## C3Si2V (Cm)
r²SCAN results
remark: another spin order may be lower
magnetic moment per formula unit: 1.00 μB

## Hf2Ti3Bi2 (C2/m)
r²SCAN results
total magnetic moment: 0.00 μB/formula unit

## As12BCd7GaP4Si7 (P1)
B3LYP results
total magnetization per formula unit: 0.00 μ_B

## AuIn15As16 (gold indium arsenide) (I-43m)
r2SCAN+rVV10 results
total magnetization per formula unit: 0.00 μ_B

## MnBr2Cl (Ama2)
rVV10 results
remark: another spin order may be lower
magnetic moment: 4.00 μB/formula unit

## Mg6CoGe2H7 (P-3m1)
r²SCAN results
net moment: 0.00 μB/formula unit

## MnRuIr6 intermetallic (P-6m2)
r²SCAN results
net magnetic moment: 0.00 μB per formula unit

## NbVSe5 (Cm)
r²SCAN results
remark: another spin order may be lower
net magnetisation: 0.88 μB per formula unit

## RbCrS2 (rubidium chromium sulfide) (C2/c)
PBEsol results
net magnetic moment: 0.00 μB per formula unit

## KMnAs (potassium manganese arsenide) (P4/nmm)
PBEsol results
total magnetic moment: 0.00 μB/formula unit

## Fe6ZnGe (P2/m)
PBE results
remark: another spin order may be lower
magnetic moment per formula unit: 13.84 μB

## Mg2Er intermetallic (Fd-3m)
PBEsol results
remark: another spin order may be lower
magnetic moment: 2.40 μB per formula unit